1. La2Au2Al (P4/mbm): DFT-PBEsol unit cell volume 248.4 Å³, number of atoms in the cell 10
2. BaBr2 (Amm2): r²SCAN+rVV10 unit cell volume 1408 Å³, number of atoms in the cell 42
3. HfTa2Ge2 (P4/mbm): DFT-PBEsol unit cell volume (10 atoms) 168.2 Å³
4. ScZnIn (P6_3mc): MACE-MPA-0 (machine-learned potential) unit cell volume 122.4 Å³, number of formula units Z 2